Crystal  Space group  Method  Formation energy [eV/atom]
BiAg₂SbSe₄  I4̄m2, tetragonal  DFT (r2SCAN)  -0.23
Cs₂OHI  P2₁/m, monoclinic  r2SCAN+rVV10  -1.58
Ir₂Nb₃Ti₃  Pmm2, orthorhombic  hybrid DFT (HSE06)  -0.62
Ga₂NiHf₆  P6̄2m, hexagonal  PET-OMat-S (machine-learned potential)  -0.39
ordered Hf₀.₂₅Zr₀.₇₅As₀.₅P₀.₅  P3m1, trigonal  DFT (r2SCAN)  -1.46
ZnRh₄Ge₂  P4/mmm, tetragonal  DFT (r2SCAN)  -0.52
Cr3HfCN3  P4/mmm  PET-OMat-S (machine-learned potential)  -0.55
sarcopside-type Co₃P₂O₈  -  r2SCAN+U  -2.04
Zn₃MnZr₄  P4/mmm, tetragonal  DFT (r2SCAN)  -0.23
Zn₂CaP₂  P3̄m1, trigonal  PBE+D3  -0.74
LuSbS  I4/mmm, tetragonal  mBEEF  -1.32
AgLa₂P₂O  C2/m, monoclinic  hybrid DFT (HSE06)  -1.82